{"compound": "Ga2C", "space_group": "#164", "method": "DFT-LDA", "cell volume [Å³]": 37.09, "number of atoms in the cell": 3}
{"compound": "calcium zirconium oxide (CaZrO3)", "space_group": "#62", "method": "GGA-PBEsol", "unit cell volume (20 atoms) [Å³]": 273.3}
{"compound": "CuTm2Ge2O8", "space_group": "#8", "method": "HSE06 hybrid DFT", "unit cell volume (52 atoms) [Å³]": 611.0}
{"compound": "AlTa3C", "space_group": "#63", "method": "HSE06 hybrid DFT", "unit cell volume (20 atoms) [Å³]": 294.2}
{"compound": "ThFr2I6", "space_group": "#164", "method": "GAM", "conventional cell volume [Å³]": 479.6, "number of atoms in the cell": 9}
{"compound": "Fe6Ge2P", "space_group": "#189", "method": "r2SCAN meta-GGA", "unit cell volume (9 atoms) [Å³]": 107.8}
{"compound": "beta-gallium(III) nitride", "method": "r2SCAN-L", "unit cell volume [Å³]": 92.40, "number of formula units Z": 4, "volume per atom [Å³]": 11.55}
{"compound": "AgAsO2", "space_group": "C2", "method": "GGA-PBEsol", "unit-cell volume (16 atoms) [Å³]": 259.4}